Q: What does r2SCAN meta-GGA give for C on Al's site next to Ge on Al's site in α-Al2O3 [R-3c] (remark: C_Al–Ge_Al(-4) can rearrange into a lower defect; C_Al–Ge_Al(-4) has rearranged away from the named sites; the host may rearrange around C_Al–Ge_Al(-4); C_Al–Ge_Al(-4) may not be converged)?
A: The metastable (5-/4-) transition level above the valence band is 7.01 eV.